At the r2SCAN meta-GGA level, Sc₅Ir₄Si₁₀ (space group P4/mbm, #127) shows a worst-axis ρ0λ of 45.2 ×10⁻¹⁶ Ω m².

At the r²SCAN+rVV10 level, Ca₃Br₅Cl (space group Cmmm, #65) shows a distance to the convex hull of 15 meV atom⁻¹, a cohesive energy of 4.08 eV per atom and a D_calc of 3.19 g cm⁻³.

At the r²SCAN+rVV10 level, Ba₃AuBi₃ (space group Imm2, #44) shows a real part of the dielectric function at 633 nm of 5.4 and an imaginary part of the relative permittivity at 633 nm of 16.

According to r²SCAN+rVV10, the P6/mmm SrPd₅(0001)/P6₃/mmc Ru(101̄1) interface, fit 4 has an ideal work of separation (W_sep) of 4.29 J/m^2, a minimum distance across the interface d_min of 2.56 angstrom and a work function difference (SrPd₅ minus Ru) of 0.00755 eV.

According to r2SCAN meta-GGA, Nb₂RuB₂ (space group Immm, #71) has an EFG tensor eigenvalue Vzz for Nb of -4.21 ×10²¹ V/m², an electric field gradient asymmetry η at the niobium nucleus of 0.50, a magnitude of e²qQ/h at the Nb site of 32.6 MHz, a highest-frequency Nb NQR line of 5.32 MHz, an EFG tensor eigenvalue Vzz for Ru of 11.1 ×10²¹ V/m² and an electric field gradient asymmetry η at the ruthenium nucleus of 0.09.

At the r²SCAN with HSE06 band edges level, Mg on Al's site in Al2GeSe (space group I-42d) (in the growth that favours it most) shows an E_f(q = +1, EF = E_VBM) of 1.16 eV, an E_f(q = 0, EF = E_VBM) of 1.43 eV and an E_f(q = -1, EF = E_VBM) of 2.19 eV.

According to r2SCAN meta-GGA, the V/ZnS(110) contact has an interfacial energy γ of 0.101 J/m^2.

According to r2SCAN meta-GGA, YSc₂Zn₉ (space group R3̄m, #166) (remark: metallic, and in good metals electrons carry most of the heat) has a Pugh ratio (K/G) of 1.70, a compressional wave velocity of 5.05 km s⁻¹, a transverse elastic wave velocity vt of 2.90 km s⁻¹, a vm of 3.22 km s⁻¹, a characteristic Debye temperature Θ of 376 K and a theoretical minimum κL of 0.93 W/mK.